Simulation summary

r2SCAN meta-GGA predicts that Ge1 Se1 U1 (space group I4/mmm) has a density of states at the Fermi energy including spin-orbit interaction of 0.99 per eV per atom.